Calculated properties

When V5Ru [Cmmm] is calculated with r²SCAN, the net magnetic moment is 0.00 μB/formula unit.

We ran r²SCAN on V3Mn4Ga [R3] and found that its net magnetic moment is 5.22 μB/formula unit.

We ran PBE on PtPbF6 [R-3, #148] and found that its net magnetic moment is 0.00 μB/formula unit.

When PuUKBr6 [P-31c, #163] is calculated with r²SCAN+U, the net magnetic moment is 9.0 μB/formula unit.